Calculated properties

At the r2SCAN meta-GGA level, Li2UN2 in P-3m1 shows a heat of formation of -1.10 eV per atom. At the HSE06 hybrid DFT level, Ti2Rh2Co2ZnAl in Imma (remark: doubtful: it includes the strain energy of another functional's geometry) shows a heat of formation of -0.68 eV per atom. At the DFT-LDA level, Li2GeSSe2 in Cmc2_1 shows a heat of formation of -0.83 eV per atom. At the r2SCAN+rVV10 level, HfNbTe4 in C2/m shows a heat of formation of -0.71 eV per atom. At the r2SCAN+rVV10 level, C11H12N2O3S in P-1 shows a heat of formation of -0.23 eV per atom. At the r2SCAN+rVV10 level, Sr4CaY3Te8 in R-3m shows a heat of formation of -1.82 eV per atom. At the r2SCAN meta-GGA level, Cu5MgO8 in P-1 shows a heat of formation of -0.97 eV per atom. According to r2SCANh, wurtz-stannite Cu2ZnSiS4 has a heat of formation of -0.73 eV per atom.